Computed values

Sr4GaCN5 (space group #14)
functional: r2SCAN
elastic constant C11: 139 GPa
elastic constant C12: 38.9 GPa
elastic constant C13: 44.4 GPa
elastic constant C22: 114 GPa
elastic constant C23: 48.4 GPa
elastic constant C33: 109 GPa

chromium manganese antimonide CrMnSb2 (space group #164)
functional: r2SCAN
theoretical band-gap energy: 0.00 eV

calcium chromium nitride Ca3CrN3 (space group #176)
functional: r2SCAN
interstitial electron count per f.u.: 0.25

amorphous Si25.2Ca15.5O46.3N13.1
functional: r2SCAN+rVV10
remark: a learned potential made the glass
density ρ: 2.76 g/cm3

CsVS2O8 (space group #147)
functional: r2SCAN+U
electron effective mass for density of states calculations: 4.0 m0
effective conduction band density of states (300 K): 2e+20 cm^-3
energy separation to the next conduction band of the same spin: 2.04 eV
separation between the spin-up and spin-down conduction band minima: 1.29 eV
m_h*: 5.7 m0
valence band DOS mass: 8.2 m0

barium silver rhodium fluoride BaAgRhF6 (space group #149)
functional: HSE06
theoretical band-gap energy: 4.41 eV

rubidium palladium hydride Rb3PdH5 (space group #127), strontium-for-rubidium substitution (Sr_Rb), Wyckoff site 4h, x = 0.18, y = 0.68, z = 0.5, in equilibrium with the competing phases the compound would decompose into
functional: r2SCAN with HSE06 band edges
remark: further charges may be stable
midgap formation energy: -0.21 eV

lanthanum yttrium sulfide LaY3S6 (space group #11), hole transport
functional: HSE06 with spin–orbit coupling
Seebeck coefficient at room temperature and a carrier concentration of 1e+18 cm⁻³: 464 μV/K
Seebeck coefficient at room temperature and a carrier concentration of 1e+19 cm⁻³: 270 μV/K
Seebeck coefficient at room temperature and a carrier concentration of 1e+20 cm⁻³: 102 μV/K
Seebeck coefficient at room temperature and a carrier concentration of 1e+21 cm⁻³: 4 μV/K

ZrGeSiN4 (space group #74)
functional: PBEsol
minimum optical phonon frequency ω_min at the Γ point (imaginary modes negative): -141.6 cm-1

PbIn2Cl2Br2 (space group #12)
functional: HSE06
theoretical direct band gap: 2.586 eV

La-Ti-Ta-Ir compound LaTiTaIr2 (space group #119)
functional: r2SCAN
5d-projected local density of states at the Fermi level per eV per lanthanum atom: 0.76
4f-projected local density of states at the Fermi level per eV per lanthanum atom: 0.068
3d-projected local density of states at the Fermi level per eV per titanium atom: 0.72
5d-projected local density of states at the Fermi level per eV per tantalum atom: 0.56
5d-projected local density of states at the Fermi level per eV per iridium atom: 0.16

FeAsS (space group P21/c), at 300 K
functional: r2SCAN
a-axis lattice thermal conductivity of a single 100 nm grain: 15 W/m·K
b-axis κ_ph within one 100 nm crystallite: 16 W/m·K
single-grain lattice thermal conductivity κ_l (c axis, 100 nm grain): 15 W/m·K

copper tantalum fluoride CuTaF6 (space group #12)
functional: r2SCAN+rVV10
ΔE_hull: 91 meV per atom
cohesive energy of the solid: 5.11 eV/atom
density ρ: 5.54 g/cm3
ΔH_f (incl. SOC): -2.887 eV/atom

SnPbAt4 (space group #10)
functional: HSE06
theoretical minimum vertical gap between the valence and conduction bands: 1.77 eV
theoretical band gap including spin-orbit coupling: 0.79 eV
theoretical spin-orbit-corrected direct band-gap energy: 0.79 eV

Pd2AuGe4 (space group R-3m)
functional: r2SCAN
4d-projected local density of states at the Fermi level per eV per palladium atom: 0.21
5d-projected local density of states at the Fermi level per eV per gold atom: 0.14
4s-projected local density of states at the Fermi level per eV per germanium atom: 0.074
4p-projected local density of states at the Fermi level per eV per germanium atom: 0.35

strontium iridium arsenide SrIr2As2 (space group #139)
functional: r2SCAN
DOS(E_F) (with SOC): 0.35 per eV per atom